Computed values

| compound | functional | remark | result |
|---|---|---|---|
| orthorhombic palladium diselenide (001)/body-centered cubic silver phosphate (100) heterojunction | r2SCAN+rVV10 with HSE06 band edges | - | band offset VBM(PdSe₂) − VBM(Ag₃PO₄) 0.92 eV |
| monoclinic Zn₃Mo₂O₉(001)/cubic strontium chloride (110) heterojunction | r2SCAN+rVV10 with HSE06 band edges | - | band offset VBM(Zn₃Mo₂O₉) − VBM(SrCl₂) 0.288 eV; band offset CBM(Zn₃Mo₂O₉) − CBM(SrCl₂) -1.95 eV |
| orthorhombic platinum dioxide (010)/orthorhombic gadolinium aluminate (001) heterojunction | r2SCAN+rVV10 with HSE06 band edges | 4f levels left out | band offset VBM(PtO₂) − VBM(GdAlO₃) 1.70 eV; band offset CBM(PtO₂) − CBM(GdAlO₃) -3.03 eV |
| B1 potassium fluoride (100)/rhombohedral LaCuO₂(01-12) heterojunction | r2SCAN+rVV10 with HSE06 band edges | - | band offset VBM(KF) − VBM(LaCuO₂) -4.00 eV; band offset CBM(KF) − CBM(LaCuO₂) 0.580 eV |
| cubic boron phosphide (110)/B3 beryllium telluride (110) heterojunction | r2SCAN+rVV10 with HSE06 band edges | - | band offset VBM(BP) − VBM(BeTe) 0.217 eV; band offset CBM(BP) − CBM(BeTe) -0.216 eV |
| cubic aluminum phosphide (110)/tetragonal zinc tin phosphide (110) heterojunction | DFT-HSE06 | not checked against measurements | band offset VBM(AlP) − VBM(ZnSnP₂) -0.81 eV; band offset CBM(AlP) − CBM(ZnSnP₂) -0.27 eV |
| I-42d AgAlSe2(110) on P21/c La2Si2O7(001) | r2SCAN+rVV10 with HSE06 band edges | - | band offset VBM(AgAlSe₂) − VBM(La₂Si₂O₇) 2.67 eV; band offset CBM(AgAlSe₂) − CBM(La₂Si₂O₇) -1.97 eV |
| P-3m1 Pr2O2S(0001) on Cccm SrGa2Te4(010) | r2SCAN+rVV10 with HSE06 band edges | 4f levels left out | band offset VBM(Pr₂O₂S) − VBM(SrGa₂Te₄) -1.63 eV; band offset CBM(Pr₂O₂S) − CBM(SrGa₂Te₄) 1.40 eV |
| F-43m InAs(110) on P-4m2 InGaAs2(100) [zincblende (110)] | r2SCAN+rVV10 with dielectric-dependent hybrid r2SCAN band edges | not checked against measurements | band offset VBM(InAs) − VBM(InGaAs₂) -0.03 eV; band offset CBM(InAs) − CBM(InGaAs₂) -0.33 eV |
| cubic barium fluoride (110)/cubic cadmium sulfide (110) heterojunction | r2SCAN+rVV10 with HSE06 band edges | - | band offset VBM(BaF₂) − VBM(CdS) -3.54 eV; band offset CBM(BaF₂) − CBM(CdS) 3.18 eV |
| R-3m KPrTe2(10-14) on F-43m GaAs(110) | r2SCAN+rVV10 with HSE06 band edges | 4f levels left out | band offset VBM(KPrTe₂) − VBM(GaAs) -0.268 eV; band offset CBM(KPrTe₂) − CBM(GaAs) 0.0276 eV |
| monoclinic lanthanum oxyorthosilicate (100)/orthorhombic Sr₃GeO(010) heterojunction, lattice match 2 | r2SCAN+rVV10 with HSE06 band edges | - | band offset VBM(La₂SiO₅) − VBM(Sr₃GeO) -4.39 eV; band offset CBM(La₂SiO₅) − CBM(Sr₃GeO) 1.20 eV |
| rhombohedral calcium cyanamide (11-20)/hexagonal tungsten disulfide (0001) heterojunction | r2SCAN+rVV10 with HSE06 band edges | - | band offset VBM(CaCN₂) − VBM(WS₂) 0.16 eV; band offset CBM(CaCN₂) − CBM(WS₂) 3.51 eV |
| cubic barium telluride (100)/rhombohedral RbTmO₂(0001) heterojunction | r2SCAN+rVV10 with HSE06 band edges | 4f levels left out | band offset VBM(BaTe) − VBM(RbTmO₂) -1.16 eV; band offset CBM(BaTe) − CBM(RbTmO₂) -4.24 eV |
| orthorhombic ruthenium diantimonide (010)/orthorhombic YCuS₂(100) heterojunction | r2SCAN+rVV10 with HSE06 band edges | - | band offset VBM(RuSb₂) − VBM(YCuS₂) 1.14 eV; band offset CBM(RuSb₂) − CBM(YCuS₂) -0.986 eV |
| cubic yttrium oxide (110)/cubic indium arsenide (110) heterojunction | r2SCAN+rVV10 with HSE06 band edges | - | band offset VBM(Y₂O₃) − VBM(InAs) -2.27 eV; band offset CBM(Y₂O₃) − CBM(InAs) 3.12 eV |